DFT results

1. La4Pd5Au2 (P2/m): r²SCAN reflectance at a wavelength of 450 nm 43 %, reflectance at a wavelength of 550 nm 40 %, reflectance at a wavelength of 633 nm 42 %, reflectance at a wavelength of 650 nm 43 %